- tetragonal Mo1 O6 Pd2 in P42/mnm: HSE06 calculated Eg 0.82 eV
- La4CuIn3 in Pmm2: HISS+SOC average DOS within approximately ±0.2 eV of the Fermi level 0.671 states/eV per atom
- CaY2S3 in Immm: r2SCAN average Bader charge of Ca 1.42 e, average Bader charge of Y 1.77 e, average Bader charge of S -1.66 e
- InF3 in Pnma: r2SCAN shortest In–F bond length 2.06 Å
- orthorhombic Ag1 Mg1 Sr6 in Fmmm: PBEsol (remark: doubtful: it relaxed to a cell whose proportions differ from the given one's by over 8%) average DOS within approximately ±0.4 eV of the Fermi level 1.048 states/eV per atom
- cubic Ba2 Ga1 O6 Ta1 in Fm-3m: r2SCAN ε∞ 4.49, ionic dielectric constant 23.8, n 2.12, birefringence 0.000, sub-bandgap reflectance 0.129, αe 16.8 Å³ per formula unit
- monoclinic FeF2·2H2O in C2/m: r2SCAN+U+rVV10 shortest O–H bond length 0.98 Å, shortest H–F bond length 1.72 Å, shortest Fe–F bond length 2.06 Å
- kieserite-type NiSeO4·H2O: r2SCAN+U mean Ni Bader volume 8.9 Å³, mean H Bader volume 1.6 Å³, mean Se Bader volume 8.0 Å³, mean O Bader volume 14.6 Å³